Computed values

compound & symmetry & case & functional & result \\
\hline
cubic Na₄IF₃ & Pm3̄m & - & LDA & volume 18 Å³/atom \\
fluorite-type SrCl2 & Fm-3m & +1% biaxial strain in the (001) plane & PBE+D3(BJ) & lowest optical-branch frequency at the BZ center (negative for an imaginary mode) 133.2 cm^-1 \\
hexagonal Nb₃PS₃ & P6₃/m & - & r²SCAN & net spin moment 0.0 μ_B/atom \\
rock salt zirconium monocarbide & Fm3̄m & - & revPBE & electronic density of states near the Fermi level (within about 0.4 eV) 0.160 states/eV per atom \\
LaYNi2O6 & R3 & double counting: following, kelvin: 600 & PBEsol+DMFT at 600 K, paramagnetic & calculated energy gap of the paramagnetic state from dynamical mean-field theory 0.8 eV; largest persistent on-site moment along one axis in the paramagnetic DMFT solution 1.6 μB; largest instantaneous local magnetic moment along one axis from DMFT 1.73 μB \\
Mo2SeTe3 & P21/m & sheet, 1 layer & LDA & cleaving energy 0.2 J/m2 \\
ScAgGe & P31m & Ga substituting for Ge (next to 6 Ag and 3 Sc), 1 in 18 & r2SCAN+D3(BJ)-ATM & electronic density of states near the Fermi level (within about 0.4 eV) 0.224 states/eV per atom \\
InAlN2 & P3m1 & -0.8% biaxial strain in the (0001) plane & AM05 & volume 13 Å³/atom \\